First-principles data

We ran r2SCAN+U on MnSi2O5 in C2/c and found that its d ln M/d ln V is 0.06 and its bulk modulus B is 138 GPa.
We ran r²SCAN on VWPt6 in P-6m2 and found that its d ln M/d ln V is 2.04 and its bulk modulus B is 276 GPa.
When Hf3Co2Au in P4/mmm is calculated with r²SCAN, the d ln M/d ln V is 1.44 and the bulk modulus B is 151 GPa.
When MgZr2Mn in P4/mmm is calculated with r²SCAN, the d ln M/d ln V is 1.00 and the bulk modulus B is 70.3 GPa.
When Ta2Mn3Ir in R-3m is calculated with r²SCAN, the d ln M/d ln V is 1.56 and the bulk modulus B is 176 GPa.
When FePt5 in C2/m is calculated with r²SCAN, the d ln M/d ln V is 0.38 and the bulk modulus B is 251 GPa.
We ran r²SCAN on Fe3Ni2Pt2 in C2/m and found that its d ln M/d ln V is 0.48 and its bulk modulus B is 205 GPa.
When Y6RuSe5 in C2/m is calculated with r²SCAN, the d ln M/d ln V is 1.57.
When La2AlSn in Amm2 is calculated with r²SCAN, the d ln M/d ln V is -0.04 and the bulk modulus B is 55.0 GPa.
When Zr2CoGa3 in Cm is calculated with r²SCAN, the d ln M/d ln V is 2.14 and the bulk modulus B is 127 GPa.
We ran r²SCAN on CeFe4B4 in P42/n and found that its d ln M/d ln V is 5.13 and its bulk modulus B is 135 GPa.
We ran r²SCAN on VWPd6 in P-6m2 and found that its d ln M/d ln V is 1.72 and its bulk modulus B is 212 GPa.
When Fe6GaSi in P4/mmm is calculated with r²SCAN, the d ln M/d ln V is 0.77 and the bulk modulus B is 172 GPa.
When La7Y5 in C2/m is calculated with r²SCAN, the d ln M/d ln V is 2.00 and the bulk modulus B is 29.4 GPa.
When FeBi2 in I4/mcm is calculated with r²SCAN, the d ln M/d ln V is 0.54 and the bulk modulus B is 64.1 GPa.
When TaFe4In in F-43m is calculated with r²SCAN, the d ln M/d ln V is 1.11 and the bulk modulus B is 164 GPa.